DFT results

Within DFT (r2SCAN), Pb2CdSnTe4 (R3m) is found to have a lowest optical phonon at the zone centre (negative if imaginary) of 24.97 cm⁻¹. NiVSb (F-43m, No. 216) (at 2.5 GPa) was studied in hybrid DFT (HSE06), where its lowest optical phonon at the zone centre (negative if imaginary) equals -371.8 cm⁻¹. Ti5NbC6 (P-3m1, No. 164) was studied in DFT-PBEsol, where its lowest optical phonon at the zone centre (negative if imaginary) equals 111.3 cm⁻¹, its resistivity from phonons at 300 K (in the basal plane) equals 25.22 μΩ cm, its resistivity from phonons at 300 K (along c) equals 21.81 μΩ cm, its electron-phonon coupling constant λ equals 0.438 and its electrons' mean free path at 300 K equals 7.396 nm. ZrPtPdZn (F-43m) was studied in hybrid DFT (HSE06), where its lowest optical phonon at the zone centre (negative if imaginary) equals 82.44 cm⁻¹.